We ran r²SCAN+rVV10 on Sc2MnNiAu8 (No. 139) (remark: another spin order may be lower) and found that its net moment per formula unit is 4.67 μB.
When Y2PBr2 (No. 164) is calculated with optB86b-vdW, the net moment per formula unit is 0.00 μB.